Calculations on BeMnGa$_4$Se$_8$ (P$\bar{4}$) with r2SCAN shifted to the HSE06 gap yield a refractive index at long wavelengths of 2.54, an electronic permittivity of 6.47, a refractive index at 589 nm of 2.73, a birefringence at long wavelengths of 0.001, a birefringence at 589 nm of 0.003 and an onset of direct absorption at 1 per μm of 2.73 eV.
Calculations on RaPa(PO$_4$)$_2$ (C2/c) with r2SCAN shifted to the HSE06 gap yield a refractive index at long wavelengths of 1.74, an electronic permittivity of 3.03, a refractive index at 589 nm of 1.76, a birefringence at long wavelengths of 0.027, a birefringence at 589 nm of 0.029 and a Abbe number of 64.
Calculations on ZnNiVO(PO$_4$)$_2$ (Pnma) with r2SCAN+U shifted to the HSE06 gap yield a refractive index at long wavelengths of 1.82, an electronic permittivity of 3.32, a refractive index at 589 nm of 1.86, a birefringence at long wavelengths of 0.066, a birefringence at 589 nm of 0.079 and a Abbe number of 33.
With r2SCAN shifted to the HSE06 gap + spin-orbit coupling, we obtain for CsTl$_2$Br$_2$Cl (I4/mmm) a refractive index at long wavelengths of 2.00, an electronic permittivity of 4.01, a refractive index at 589 nm of 2.10, a birefringence at long wavelengths of 0.047, a birefringence at 589 nm of 0.076 and a Abbe number of 12.
Calculations on Cs3Ag2PdF9 (P-3m1) with r2SCAN shifted to the HSE06 gap yield a refractive index at long wavelengths of 3.38, an electronic permittivity of 11.4, a refractive index at 589 nm of 0.59, a birefringence at long wavelengths of 0.075, a birefringence at 589 nm of 0.168 and an onset of direct absorption at 1 per μm of 0.64 eV.
Calculations on PmScNpO$_6$ (P$\bar{3}$1c) with r2SCAN shifted to the HSE06 gap yield a refractive index at long wavelengths of 2.04, an electronic permittivity of 4.16, a refractive index at 589 nm of 2.09, a birefringence at long wavelengths of 0.139, a birefringence at 589 nm of 0.152 and a Abbe number of 29.
Calculations on CsK$_2$CuS$_2$ (Pnnm) with r2SCAN+rVV10 shifted to the HSE06 gap yield a refractive index at long wavelengths of 1.91, an electronic permittivity of 3.64, a refractive index at 589 nm of 1.98, a birefringence at long wavelengths of 0.133, a birefringence at 589 nm of 0.164 and a Abbe number of 16.
With r2SCAN+rVV10 shifted to the HSE06 gap, we obtain for C17H11CoN3O4 (Pc) a refractive index at long wavelengths of 1.80, an electronic permittivity of 3.23, a refractive index at 589 nm of 1.85, a birefringence at long wavelengths of 0.214, a birefringence at 589 nm of 0.244 and a Abbe number of 20.